First-principles data

Calculations on Ca2InGa6 (space group P-3m1) with r²SCAN yield an energy above hull of 67 meV/atom, a cohesive energy of 3.01 eV/atom, a states at Fermi level of 0.33 per eV per atom, an unenhanced Sommerfeld coefficient of 7.02 mJ/(mol K²) and a density of 5.47 g/cm³.

Calculations on CsCl-type CoBe with r²SCAN yield an energy above hull of 4 meV/atom, a cohesive energy of 4.44 eV/atom, a states at Fermi level of 0.85 per eV per atom, an unenhanced Sommerfeld coefficient of 4.00 mJ/(mol K²) and a density of 6.62 g/cm³. In the lab, it shows a density of 6.307 g/cm³ (X-ray density).

Calculations on Sc3Hf4TiN8 (space group R-3m) with r²SCAN yield an energy above hull of 19 meV/atom, a cohesive energy of 7.08 eV/atom, a states at Fermi level of 0.26 per eV per atom, an unenhanced Sommerfeld coefficient of 9.9 mJ/(mol K²), a density of 9.31 g/cm³ and a formation energy with spin-orbit coupling of -2.045 eV/atom.

Calculations on V2PdN (space group P63/mmc) with r2SCAN+DMFT at 600 K with a fixed double counting yield a magnetic ions' share of the states at the poorer edge of the gap by DMFT, taken as 0 if there is no gap or a wide band sets it of 0.00 % and an electronic heat capacity coefficient by DMFT of 6.96 mJ/(mol K²).

Calculations on La2RhP (space group Amm2) with r²SCAN yield an energy above hull of 124 meV/atom, a cohesive energy of 5.37 eV/atom, a states at Fermi level of 0.18 per eV per atom, an unenhanced Sommerfeld coefficient of 1.68 mJ/(mol K²) and a density of 6.98 g/cm³.

Calculations on PtIr2NiGe4 (space group Pm) with PBEsol+DMFT yield an electronic heat capacity coefficient γ of 4.080 mJ/(mol K²).

With r²SCAN, we obtain for Ta2Ru3Ga (space group P4/mmm) an energy above hull of 92 meV/atom, a cohesive energy of 6.76 eV/atom, a states at Fermi level of 0.60 per eV per atom, an unenhanced Sommerfeld coefficient of 8.52 mJ/(mol K²), a density of 13.56 g/cm³ and a formation energy with spin-orbit coupling of -0.494 eV/atom.

Calculations on Au4InSnSb2 (space group I4/mmm) with r²SCAN yield an energy above hull of 39 meV/atom, a cohesive energy of 3.15 eV/atom, a states at Fermi level of 0.40 per eV per atom, an unenhanced Sommerfeld coefficient of 7.44 mJ/(mol K²), a density of 11.38 g/cm³ and a formation energy with spin-orbit coupling of -0.089 eV/atom.

With r²SCAN, we obtain for LaNiIO6 (space group P312) a vibrational entropy (50 K) of 13.5 J/(mol K), a vibrational entropy (100 K) of 46.8 J/(mol K), a vibrational entropy (200 K) of 117.0 J/(mol K), a vibrational entropy (298 K) of 177.3 J/(mol K), a vibrational entropy (600 K) of 311.4 J/(mol K) and a vibrational entropy (1000 K) of 420.3 J/(mol K).

With r2SCAN+U, we obtain for Cr3O5 (space group C2/c) an energy above hull of 11 meV/atom, a states at Fermi level of 0.14 per eV per atom, an unenhanced Sommerfeld coefficient of 2.64 mJ/(mol K²) and a density of 4.96 g/cm³.

With PBEsol+DMFT, we obtain for Co3Ga2Ge (space group Cmmm) an electronic heat capacity coefficient γ of 33.096 mJ/(mol K²).

Calculations on NiPdZn2 (space group Fm-3m) with r²SCAN yield an energy above hull of 55 meV/atom, a cohesive energy of 3.29 eV/atom, a states at Fermi level of 0.53 per eV per atom, an unenhanced Sommerfeld coefficient of 5.00 mJ/(mol K²) and a density of 9.57 g/cm³.

Calculations on V2SSe3 (space group Pmn21) (biaxially strained by +3% in the (001) plane, cell otherwise fixed) with PBEsol+DMFT yield an electronic heat capacity coefficient γ of 39.924 mJ/(mol K²).

Calculations on SrMg3Ge2 (space group Pn-3m) with PET-OMAD-S (machine-learned potential) yield a mean linear thermal expansion coefficient at 300 K of 16.51 10⁻⁶/K, a mean Grüneisen parameter at 300 K of 1.279, a heat capacity at constant pressure at 300 K of 145.86 J/(mol K) and an entropy at 298.15 K of 221.04 J/(mol K).

With r2SCAN+U, we obtain for CsMnF4 (space group P4/n) a vibrational entropy (50 K) of 27.0 J/(mol K), a vibrational entropy (100 K) of 68.4 J/(mol K), a vibrational entropy (200 K) of 135.6 J/(mol K), a vibrational entropy (298 K) of 184.2 J/(mol K), a vibrational entropy (600 K) of 280.2 J/(mol K) and a vibrational entropy (1000 K) of 355.2 J/(mol K).

Calculations on melt-quenched amorphous hafnium zirconium tantalum aluminum oxide (Zr/(Hf+Zr+Ta+Al) = 0.28, Ta/(Hf+Zr+Ta+Al) = 0.13, Al/(Hf+Zr+Ta+Al) = 0.12) with r2SCAN+rVV10 (remark: a learned potential made the glass) yield a vibrational entropy at 300 K of 2.30 k_B per atom and a zero-point energy of 70.9 meV/atom.

Calculations on PdAgSb6 (space group C2/m) with r2SCAN+rVV10 yield an energy above hull of 85 meV/atom, a cohesive energy of 3.10 eV/atom, a states at Fermi level of 0.44 per eV per atom, an unenhanced Sommerfeld coefficient of 8.32 mJ/(mol K²), a density of 7.06 g/cm³ and a formation energy with spin-orbit coupling of -0.045 eV/atom.

Calculations on ZrPN3 (space group C2/c) with r²SCAN yield a vibrational entropy (50 K) of 3.0 J/(mol K), a vibrational entropy (100 K) of 13.0 J/(mol K), a vibrational entropy (200 K) of 40.0 J/(mol K), a vibrational entropy (298 K) of 67.0 J/(mol K), a vibrational entropy (600 K) of 133.0 J/(mol K) and a vibrational entropy (1000 K) of 190.5 J/(mol K).

Calculations on ScMg3 (space group P4/mmm) with r²SCAN yield an energy above hull of 7 meV/atom, a cohesive energy of 2.32 eV/atom, a states at Fermi level of 0.67 per eV per atom, an unenhanced Sommerfeld coefficient of 6.32 mJ/(mol K²) and a density of 2.13 g/cm³.

Calculations on NdMg2Pd9 (space group P4/mmm) with r²SCAN yield an energy above hull of 25 meV/atom, a states at Fermi level of 0.87 per eV per atom, an unenhanced Sommerfeld coefficient of 24.5 mJ/(mol K²) and a density of 9.82 g/cm³.

With r²SCAN, we obtain for MoNi2Rh2 (space group C2/m) an energy above hull of 82 meV/atom, a cohesive energy of 5.25 eV/atom, a states at Fermi level of 1.07 per eV per atom, an unenhanced Sommerfeld coefficient of 12.55 mJ/(mol K²) and a density of 10.87 g/cm³.

With r2SCAN+rVV10, we obtain for BaNiZn (space group P4/nmm) an energy above hull of 99 meV/atom, a cohesive energy of 3.01 eV/atom, a states at Fermi level of 0.70 per eV per atom, an unenhanced Sommerfeld coefficient of 4.95 mJ/(mol K²) and a density of 5.54 g/cm³.

Calculations on BaO3 (space group Aea2) with r²SCAN yield a vibrational entropy (50 K) of 14.0 J/(mol K), a vibrational entropy (100 K) of 38.8 J/(mol K), a vibrational entropy (200 K) of 79.6 J/(mol K), a vibrational entropy (298 K) of 110.0 J/(mol K), a vibrational entropy (600 K) of 170.8 J/(mol K) and a vibrational entropy (1000 K) of 219.6 J/(mol K).

Calculations on C12H26Cl2N2O2 (space group P-1) with r2SCAN+rVV10 yield a vibrational entropy (50 K) of 48 J/(mol K), a vibrational entropy (100 K) of 136 J/(mol K), a vibrational entropy (200 K) of 273 J/(mol K), a vibrational entropy (298 K) of 387 J/(mol K), a vibrational entropy (600 K) of 713 J/(mol K) and a vibrational entropy (1000 K) of 1074 J/(mol K).